Compound	Space group	Functional	Remark	Result
CdHg2STe2	Cmc21, No. 36	HSE06 with spin–orbit coupling	-	undoped Seebeck coefficient with scattering by density of states (300 K) -767 μV/K; undoped Seebeck coefficient with scattering by density of states (600 K) -363 μV/K; undoped Seebeck coefficient with scattering by density of states (900 K) -232 μV/K
MoO3	P4/nmm, No. 129	r²SCAN with spin–orbit coupling	The undoped crystal's own electrons and holes change the coefficient by 10 μV/K or more up to 10²⁰ per cm³ at 300 K, up to 10²⁰ at 600 K and up to 10²¹ at 900 K, and the second set's often at heavier doping and lower temperature too. Those values, of which some even have their sign reversed, hang on the gap, and on giving electrons and holes the same relaxation time. r2SCAN usually makes a gap too narrow. HSE06 gives these bands a gap of 0.82 eV	undoped Seebeck coefficient with scattering by density of states (300 K) -267 μV/K; undoped Seebeck coefficient with scattering by density of states (600 K) -180 μV/K; undoped Seebeck coefficient with scattering by density of states (900 K) -150 μV/K
CuPS3	P42/mnm, No. 136	r²SCAN with spin–orbit coupling	The undoped crystal's own electrons and holes change the coefficient by 10 μV/K or more up to 10¹⁸ per cm³ at 900 K, and the second set's often at heavier doping and lower temperature too. Those values hang on the gap, and on giving electrons and holes the same relaxation time. r2SCAN usually makes a gap too narrow	undoped Seebeck coefficient with scattering by density of states (900 K) 71 μV/K
CNb2	Pnma, No. 62	r²SCAN with spin–orbit coupling	The undoped crystal's own electrons and holes change the coefficient by 10 μV/K or more up to 10²¹ per cm³ at 300 K, up to 10²¹ at 600 K and up to 10²¹ at 900 K, and the second set's often at heavier doping and lower temperature too. Those values, of which some even have their sign reversed, hang on the overlap, and on giving electrons and holes the same relaxation time. r2SCAN can close a real gap	undoped Seebeck coefficient with scattering by density of states (300 K) -31 μV/K; undoped Seebeck coefficient with scattering by density of states (600 K) -53 μV/K; undoped Seebeck coefficient with scattering by density of states (900 K) -59 μV/K